1. Mg<sub>2</sub>InSbO<sub>6</sub> [R3]: r²SCAN constant-volume specific heat (Cv, 298 K) 0.486 J g⁻¹ K⁻¹
2. La<sub>2</sub>(HPO<sub>3</sub>)<sub>3</sub>·2H<sub>2</sub>O [P-1]: r²SCAN constant-volume specific heat (Cv, 298 K) 0.596 J g⁻¹ K⁻¹